DFT results

Y5Pt2Au (I4/mcm) by DFT (r2SCAN) -> states at Fermi level with spin-orbit coupling 0.86 per eV per atom
FrHg$_3$F$_9$ (No. 191) by DFT (r2SCAN) -> states at Fermi level with spin-orbit coupling 0.31 per eV per atom